{"formula": "monoclinic Hf3O3N2", "sg": "Cm", "case": "vacant oxygen site (Va(O)), Wyckoff site 2a, x = 0.91, y = 0, z = 0.82", "xc": "HSE06", "ε(+2/+1) − Ev [eV]": 2.18, "Ec − ε(+2/+1) [eV]": 2.36, "ε(+1/0) − Ev [eV]": 2.72, "Ec − ε(+1/0) [eV]": 1.83, "ε(0/-1) − Ev [eV]": 4.09, "Ec − ε(0/-1) [eV]": 0.45}
{"formula": "Sc6MoO12", "sg": "R-3", "case": "interstitial Sc", "xc": "DD-RSH-CAM", "remark": "further charges may be stable", "ε(+3/+2) − Ev [eV]": 3.34, "Ec − ε(+3/+2) [eV]": 1.31}
{"formula": "alpha-quartz SiO2", "sg": "P3_221", "case": "hydrogen-oxygen pair (H(i)–O(i))", "xc": "PBE0", "remark": "H_i–O_i(-3) may not be converged; at or just beyond a band edge in HSE06", "ε(-1/-3) − Ev [eV]": 8.21, "Ec − ε(-1/-3) [eV]": 0.34}
{"formula": "CdSiAsP", "sg": "Cc", "case": "Li on Cd's site", "xc": "HSE06", "ε(0/-1) − Ev [eV]": 0.02, "Ec − ε(0/-1) [eV]": 1.79}